KCsBrI (R3m) was studied in WC, where its calculated bandgap energy equals 3.79 eV.
Within HSE12s, ordered YSb<sub>0.2</sub>P<sub>0.8</sub> (Immm) is found to have a volume per atom of 24.1 Å³ per atom.
Within r2SCAN, Pt<sub>9</sub>Fe<sub>2</sub>W (P4/mmm) (remark: metallic, and in good metals electrons carry most of the heat) is found to have a Pugh ratio (K/G) of 2.55, a v<sub>l</sub> of 4.53 km/s, a shear-wave speed c<sub>s</sub> of 2.30 km/s, a Debye sound velocity v<sub>D</sub> of 2.57 km/s, a T<sub>D</sub> of 311 K and a minimal lattice thermal conductivity (k<sub>min</sub>) of 0.84 W m⁻¹ K⁻¹.
HgNaCsTe<sub>2</sub> (I-4m2) was studied in WC (remark: without LO-TO splitting), where its highest phonon wavenumber at q = 0 (without LO–TO splitting) equals 199 cm^-1.